Simulation summary

According to MS-B86bl, La3N4Y in #221 has a unit-cell volume of 141.9 Å³ and a number of formula units Z of 1. According to DFT (r2SCAN), wurtzite-derived Mg2N3P has a unit-cell volume of 257.2 Å³, a number of atoms in the cell of 24 and a volume per atom of 10.72 Å³. At the DFT (LDA) level, cubic barium stannate in #221 shows a unit-cell volume (Z = 1) of 67.90 Å³ and a volume per atom of 13.58 Å³. According to DFT (r2SCAN), Cu2Se2SiSrTe2 in #5 has a unit-cell volume of 417.1 Å³ and a number of atoms in the cell of 16. At the vdW-DF3-opt2 level, AgCd2GaS4 in Pmn21 shows a unit-cell volume of 374.4 Å³, a number of atoms in the cell of 16 and a volume per atom of 23.40 Å³. According to PET-OMAD-S (machine-learned potential), rock-salt CaS in Fm-3m has a unit-cell volume (8 atoms) of 178.8 Å³. At the DFT (r2SCAN) level, BF6Rh in #12 shows a unit-cell volume of 404.2 Å³ and a number of formula units Z of 4. At the PBEsol+U level, BaO6PbScTi in #216 (remark: doubtful) shows a unit-cell volume of 528.4 Å³ and a number of formula units Z of 4. According to DFT (r2SCAN), MgO6Sr2Te in #166 has a unit-cell volume (hexagonal axes) of 778.8 Å³ and a number of formula units Z of 6. At the DFT (LDA) level, CdMg2SnTe4 in #82 shows a unit-cell volume (Z = 2) of 557.2 Å³. At the r2SCAN+rVV10 level, HfI6Rb2 in #164 shows a unit-cell volume of 374.4 Å³ and a number of atoms in the cell of 9. At the DFT (LDA) level, MoN4Zn3 in #121 shows a unit-cell volume of 187.1 Å³, a number of atoms in the cell of 16 and a volume per atom of 11.70 Å³. According to PET-MAD-S 1.6+D3(BJ) (machine-learned potential), AlBN2 in #31 has a unit-cell volume of 63.43 Å³ and a number of formula units Z of 2. At the PBEsol+D3 level, CH6N4O4 in P21/c shows a unit-cell volume (Z = 4) of 480.2 Å³. At the DFT-PBEsol level, Au6Ag5Cu in Immm shows a unit-cell volume of 393.1 Å³, a number of atoms in the cell of 24 and a volume per atom of 16.38 Å³. According to PET-OMat-S+D3(BJ) (machine-learned potential), Br6LuRb3 in #148 has a unit-cell volume (hexagonal axes, 30 atoms) of 1174 Å³ and a volume per atom of 39.12 Å³. At the SevenNet-0 (machine-learned potential) level, AgCuAl in F-43m shows a unit-cell volume (Z = 4) of 209.6 Å³. According to LDA+U, CuIrS2 in #11 has a unit-cell volume (8 atoms) of 141.4 Å³ and a volume per atom of 17.67 Å³. At the DFT-PBE level, Hg3Mg2Pt3 in #6 shows a unit-cell volume of 154.9 Å³ and a number of atoms in the cell of 8. At the r2SCAN+rVV10 level, C10H14CdN4O4 in #2 shows a unit-cell volume of 307.6 Å³, a number of atoms in the cell of 33 and a volume per atom of 9.320 Å³. At the DFT (r2SCAN) level, Al2GaIn3Sb6 in #115 shows a unit-cell volume of 385.1 Å³ and a number of formula units Z of 1. At the DFT (r2SCAN) level, Au2Mo3 in #139 shows a unit-cell volume (Z = 2) of 164.2 Å³. According to PET-OMat-S (machine-learned potential), MgNb2Rh3 in #123 has a unit-cell volume of 94.93 Å³ and a number of atoms in the cell of 6. At the PET-OMat-S (machine-learned potential) level, C3Nb2V in #123 shows a unit-cell volume of 129.0 Å³ and a number of atoms in the cell of 12. According to DFT (r2SCAN), Pd6SnTe2 in #107 has a unit-cell volume of 341.6 Å³ and a number of atoms in the cell of 18. According to DFT (r2SCAN), O8PSr3V in #160 has a unit-cell volume (hexagonal axes) of 524.3 Å³ and a number of formula units Z of 3. According to r2SCAN+rVV10, BaNaPo3 in #63 has a unit-cell volume of 814.4 Å³ and a number of formula units Z of 4. At the DFT (r2SCAN) level, FeIr6Ru in #123 shows a unit-cell volume (8 atoms) of 111.4 Å³. According to r2SCAN+rVV10, Be2HgTe5Zn2 in #119 has a unit-cell volume of 542.0 Å³, a number of atoms in the cell of 20 and a volume per atom of 27.10 Å³. At the PET-MAD-S 1.6 (machine-learned potential) level, Al3AsPSb in #156 shows a unit-cell volume (Z = 1) of 145.0 Å³ and a volume per atom of 24.16 Å³. According to r2SCAN+rVV10, Au2Sb3 in #166 has a unit-cell volume (hexagonal axes) of 717.9 Å³, a number of atoms in the cell of 30 and a volume per atom of 23.93 Å³. According to DFT-PBEsol, Ag in Fm-3m has a unit-cell volume (4 atoms) of 66.63 Å³.